First-principles data

r2SCAN run on LiCe2ScS5 (space group Cmc21) finished: unit cell volume (Z = 4) = 756.0 Å³
HSE06+D3 run on Mg2Al2S2Se3 (space group P-3m1) finished: unit cell volume (9 atoms) = 197.7 Å³, volume per atom = 21.97 Å³
r2SCAN run on B2 MgSc finished: unit-cell volume (2 atoms) = 46.55 Å³
r2SCAN+rVV10 run on CsHgBi (space group P-6m2) finished: unit cell volume = 125.8 Å³, number of atoms in the cell = 3
r2SCAN run on YScPdCu (space group F-43m) finished: conventional cell volume (16 atoms) = 309.6 Å³
SOGGA11 run on Mg2CdSc6In3 (space group C2/m) finished: cell volume = 574.4 Å³, number of formula units Z = 2
r2SCAN run on Ca2MnZnSb2F2 (space group R3m) finished: volume of the unit cell (hexagonal axes) = 516.0 Å³, number of formula units Z = 3
r2SCAN run on Ba2ZnO2Br2 (space group C2/m) finished: unit cell volume (14 atoms) = 350.7 Å³
r2SCAN+rVV10 run on Hf3V2In (space group Cmmm) finished: cell volume V (Z = 2) = 233.3 Å³
PET-OMat-S (machine-learned potential) run on CoF2 (space group P42/mnm) finished: unit-cell volume = 72.69 Å³, number of atoms in the cell = 6
rVV10 run on C20H8Cl4N2 (space group P2_1/c) finished: volume of the conventional unit cell (Z = 2) = 786.1 Å³
r2SCAN+rVV10 run on YAuGeTe3 (space group Cmcm) finished: unit-cell volume = 686.6 Å³, number of atoms in the cell = 24
PBEsol run on TiMoC (space group I-4m2) finished: unit cell volume = 151.6 Å³, number of atoms in the cell = 12
r2SCAN run on CaZnO2 (space group Pnma) finished: unit cell volume (16 atoms) = 190.1 Å³
MS-PBEl run on RbKBaSrCl6 (space group R3) finished: unit cell volume (hexagonal axes, 30 atoms) = 1150 Å³, volume per atom = 38.33 Å³
r2SCAN run on L21 VNi2Ga finished: cell volume V (Z = 4) = 189.2 Å³
r2SCAN run on rocksalt lithium chloride (remark: doubtful) finished: unit cell volume = 131.2 Å³, number of formula units Z = 4
r2SCAN+rVV10 run on Sc3CAs (space group Cmcm) finished: cell volume (Z = 4) = 343.2 Å³, volume per atom = 17.16 Å³
CHGNet 0.3.0 (machine-learned potential) run on Al3GaP4 (space group P-43m) finished: unit cell volume = 167.5 Å³, number of atoms in the cell = 8, volume per atom = 20.94 Å³
HSE06 run on NaLiSb2O6 (space group C2/m) finished: unit-cell volume (20 atoms) = 275.2 Å³
r2SCAN+rVV10 run on Rb2AgU3S8 (space group Cm) finished: unit-cell volume = 850.6 Å³, number of atoms in the cell = 28
LDA run on cobaltic chloride (space group R-3) finished: volume of the unit cell (hexagonal axes) = 444.0 Å³, number of atoms in the cell = 24, volume per atom = 18.50 Å³
r2SCAN run on Ta2RuAl3 (space group P6_3/mmc) finished: cell volume V (12 atoms) = 183.1 Å³
PET-MAD-S 1.6 (machine-learned potential) run on B5N4P (space group R3m) finished: unit cell volume (hexagonal axes) = 205.4 Å³, number of atoms in the cell = 30
PET-MAD-S 1.6 (machine-learned potential) run on dititanium carbide (space group R-3m) finished: unit cell volume (hexagonal axes) = 119.4 Å³, number of atoms in the cell = 9
PBE run on rocksalt caesium chloride finished: conventional cell volume = 355.3 Å³, number of formula units Z = 4, volume per atom = 44.41 Å³
SevenNet-l3i5+D3(BJ) (machine-learned potential) run on LuScO2Cl2 (space group P4mm) (remark: doubtful: it relaxed to a cell whose proportions differ from the given one's by over 8%) finished: unit-cell volume (Z = 1) = 90.17 Å³, volume per atom = 15.03 Å³
HISS run on BaAu2P4 (space group Fddd) finished: cell volume = 1307 Å³, number of formula units Z = 8
PBE+D3 run on BiSbTe3 (space group R3m) finished: conventional cell volume (hexagonal axes, 15 atoms) = 513.0 Å³
r2SCAN+rVV10 run on Co3MoN4 (space group Pmn2_1) finished: unit-cell volume (Z = 2) = 156.9 Å³
r2SCAN+rVV10 run on β-silyl rubidium finished: unit cell volume = 176.0 Å³, number of atoms in the cell = 10
SevenNet-l3i5 (machine-learned potential) run on Sr3Zn6Al3Si2Ge (space group C2) finished: unit cell volume = 606.4 Å³, number of formula units Z = 2